Calculated properties

HISS predicts that the (100) surface of BaCuPS4 in I-4 (16.9 Å film) has a calculated Eg of 3.79 eV.
HSE06 gives a random alloy of ZnxNi1−xCr2O4 (x = 0.25) in Fd-3m, No. 227 a calculated Eg of 3.72 eV.
HSE06 predicts that Cr5GaS8 in Cm, No. 8 has a calculated Eg of 1.98 eV.
AM05 predicts that RbB3S5 in P1, No. 1 (using the KB3S5 cell parameters) has a calculated Eg of 2.37 eV.
rev-vdW-DF2 predicts that Bi3SbTe6 in R-3m has a calculated Eg of 0.18 eV.
HSE06 gives PuSrO4 (11-20) in R-3m, No. 166 (3.9 Å thick layer) a calculated Eg of 2.20 eV.
r2SCAN predicts that PdNbTa6 in Cmmm, No. 65 has a calculated Eg of 0.00 eV.
HSE06 gives NaCdIrH6 in F-43m a calculated Eg of 4.57 eV.
HSE06 gives Ho2Te3 in Fddd, No. 70 (remark: 4f levels left out) a calculated Eg of 1.19 eV.
HSE06 gives Ag3SbSe2S2 in C2, No. 5 a calculated Eg of 1.07 eV.
PBEsol gives In3Al3P2N3Sb in Pmm2, No. 25 a calculated Eg of 0.00 eV.
r2SCAN predicts that Cu2LiP2 in I4/mmm, No. 139 has a calculated Eg of 0.00 eV.
HSE06 predicts that PuNaO2 in C2/c, No. 15 has a calculated Eg of 1.90 eV.
r2SCAN+rVV10 gives IrTaNbO7 in R3m a calculated Eg of 0.00 eV.
HSE06 predicts that PtY4Te2S in P2/m, No. 10 has a calculated Eg of 0.00 eV.
PBE0 predicts that Cd2SnO4 in Imma (on the lattice of Mg2SnO4) has a calculated Eg of 3.20 eV.
HSE06 gives ordered AlP0.2As0.6Sb0.2 in C222, No. 21 (C2 atomic arrangement with 40% mixed pairs) (remark: doubtful: a label or description may not fit the structure that was computed) a calculated Eg of 1.62 eV.
optPBE-vdW predicts that HgAg2GeTe4 in I-42m, No. 121 (+1.5% (100) biaxial strain, out-of-plane dimension fixed) has a calculated Eg of 0.00 eV.
PBEsol+SOC predicts that Co5Mo in Cmmm, No. 65 has a calculated Eg of 0.00 eV.
HSE06 predicts that KSbN2 in Fd-3m, No. 227 has a calculated Eg of 1.47 eV.
revM06 predicts that Ga4Sr2BaO9 in R32, No. 155 (using the BaSr2In4O9 cell parameters) has a calculated Eg of 4.20 eV.
HSE06 predicts that Zn2Cu4Y in I4/mmm, No. 139 ((001)-plane biaxial strain: +0.75%) has a calculated Eg of 0.00 eV.
r2SCAN predicts that In4PdTi5 in P4/mmm, No. 123 has a calculated Eg of 0.00 eV.
HISS gives FrRbAg2Te2 in P-3m1 (at 3 GPa) a calculated Eg of 1.82 eV.